DFT results

Q: What does r²SCAN+SOC give for tetragonal Br4Cl2PdRb2 (I4/mmm)?
A: The E_g (r2SCAN+SOC) is 0.50 eV.

Q: What does r²SCANh give for triclinic AgBiS (P1) (at 2 GPa)?
A: The average volume per atom is 25.1 Å³/atom.

Task: estimate the G₀W₀@r²SCAN result for tetragonal I2Pd2Se (I4_1/amd) (start: r²SCAN).
Answer: lowest direct r2SCAN+G0W0 bandgap 1.74 eV and r2SCAN-based G0W0 direct–fundamental gap difference 0.24 eV

Task: estimate the r²SCAN result for K3Sr(CO3)(PO4) (P21/m).
Answer: splitting of the top two valence bands 0.00 eV

Q: What does PET-OMat-S (machine-learned potential) give for Ta5Ru (C2/m) (-1.5% uniaxial strain along [010])?
A: The energy difference ΔE with respect to the unstrained lattice is 2.168 meV/atom and the uniaxial stress σ (positive in tension) is -2.677 GPa.

Task: estimate the r²SCAN result for tetragonal MoRhTi2 (P4/mmm).
Answer: Ti-site V_zz 1.13 ×10²¹ V/m², asymmetry parameter η of the Ti EFG tensor 0.47, absolute value of eQV_zz/h at the titanium nucleus 6.77 MHz, highest ν_NQR(Ti) 1.42 MHz, Mo-site V_zz -6.24 ×10²¹ V/m² and asymmetry parameter η of the Mo EFG tensor 0.00

Q: What does r²SCAN give for a complex of H at an interstitial site and a Ti vacancy (H_i–V_Ti) in anatase (titanium dioxide) (remark: the host may rearrange around v_Ti–H_i(+1); the host may rearrange around v_Ti(0))?
A: The complex binding energy (energy released on pairing) for (V_Ti–H_i)[+1] from V_Ti[0] + H_i[+1] is 0.81 eV.

Task: estimate the r²SCAN result for monoclinic Mg3MnN6Ta2 (C2/m).
Answer: density 7.54 g/cc